DFT results

Task: estimate the r2SCAN meta-GGA result for ErAuIn [P-62m] (remark: 4f levels left out).
Answer: energy above hull 0.0 meV/atom, states at Fermi level 0.32 per eV per atom, unenhanced Sommerfeld coefficient 2.25 mJ/(mol K²), density 11.96 g/cm³ and formation energy with spin-orbit coupling -0.871 eV/atom

Q: What does r2SCAN meta-GGA give for ZrB12 [Fm-3m]?
A: The specific heat at 300 K is 0.766 J/(g K) and the electrons part of heat capacity is 1 J/(mol K).

Task: estimate the PBEsol, harmonic, at constant volume result for MgTe [Fm-3m] (element: Te).
Answer: harmonic heat capacity at 298 K by PBEsol 48.0 J/(mol K)

Q: What does PBEsol+DMFT give for trigonal Pt₂S₃Se₃V [P3m1]?
A: The electronic heat capacity coefficient γ is 34.623 mJ/(mol K²).

Q: What does PBEsol+DMFT give for tetragonal Ni₄Rh [I4/mmm] (+2% (001) biaxial strain, out-of-plane dimension fixed)?
A: The electronic heat capacity coefficient γ is 60.40 mJ/(mol K²).

Q: What does PBEsol+DMFT give for tetragonal CaCuO₂ [P4/mmm] (uniaxially strained by +2% along [100], zero transverse strain)?
A: The electronic heat capacity coefficient γ is 4.136 mJ/(mol K²).

Task: estimate the r²SCAN+rVV10 result for monoclinic Ga₂SSeTe [Cc].
Answer: isochoric heat capacity (50 K) 43.5 J/(mol K), isochoric heat capacity (100 K) 78.5 J/(mol K), isochoric heat capacity (200 K) 107.5 J/(mol K), isochoric heat capacity (298 K) 116.0 J/(mol K), isochoric heat capacity (600 K) 122.5 J/(mol K) and isochoric heat capacity (1000 K) 124.0 J/(mol K)

Task: estimate the PBEsol+DMFT result for trigonal ordered Ta₁.₅Nb₀.₅N [P3m1].
Answer: electronic heat capacity coefficient γ 2.466 mJ/(mol K²)

Task: estimate the r²SCAN+rVV10, harmonic result for cubic Pb₃₁Se₃₂Sn [Pm3̄m] (element: Sn).
Answer: ratio of the lowest phonon gap's upper edge to its lower (1 if there is no gap) by r2SCAN 1, zero-point energy by r2SCAN 15.3 meV per atom, vibrational entropy at 298 K by r2SCAN 3251 J/(mol K), mean frequency of Sn's vibrations by r2SCAN 68 cm⁻¹, mean force constant of Sn by r2SCAN 38 N/m and root-mean-square displacement of Sn along one axis at 0 K by r2SCAN 0.0508 Å

Q: What does r²SCAN+rVV10 give for a-Ge₀.₀₇Sb₀.₃₅Se₀.₅₈ (remark: a learned potential made the glass)?
A: The vibrational entropy at 300 K is 5.35 k_B per atom and the zero-point energy is 22.7 meV/atom.

Q: What does r2SCAN meta-GGA give for Ca2Ni3GaSi4 [P-4m2]?
A: The energy above hull is 21 meV/atom, the cohesive energy is 4.54 eV/atom, the states at Fermi level is 0.38 per eV per atom, the unenhanced Sommerfeld coefficient is 9.0 mJ/(mol K²) and the density is 4.69 g/cm³.

Task: estimate the r²SCAN+rVV10 result for orthorhombic La₂NiSe [Cmcm].
Answer: energy above hull 72 meV/atom, cohesive energy 5.21 eV/atom, states at Fermi level 0.61 per eV per atom, unenhanced Sommerfeld coefficient 5.72 mJ/(mol K²) and density 6.68 g/cm³

Q: What does r2SCAN meta-GGA give for monoclinic Ga₄Hf₂V₃ [P2₁/c]?
A: The energy above hull is 0.0 meV/atom, the cohesive energy is 4.68 eV/atom, the states at Fermi level is 0.30 per eV per atom, the unenhanced Sommerfeld coefficient is 6.48 mJ/(mol K²), the density is 9.00 g/cm³ and the formation energy with spin-orbit coupling is -0.449 eV/atom.

Q: What does r2SCAN meta-GGA give for orthorhombic Al₃Ta₂Ti₃ [Immm]?
A: The energy above hull is 57 meV/atom, the cohesive energy is 5.41 eV/atom, the states at Fermi level is 0.70 per eV per atom, the unenhanced Sommerfeld coefficient is 13.12 mJ/(mol K²), the density is 7.31 g/cm³ and the formation energy with spin-orbit coupling is -0.316 eV/atom.

Q: What does PBEsol+DMFT give for tetragonal LaNiP₂Rh(100) [P4/nmm] (6.1 Å slab)?
A: The electronic heat capacity coefficient γ is 6.990 mJ/(mol K²).

Task: estimate the r2SCAN meta-GGA result for tetragonal FePdRh₆ [P4/mmm].
Answer: energy above hull 63 meV/atom, cohesive energy 5.19 eV/atom, states at Fermi level 1.30 per eV per atom, unenhanced Sommerfeld coefficient 24.48 mJ/(mol K²) and density 11.76 g/cm³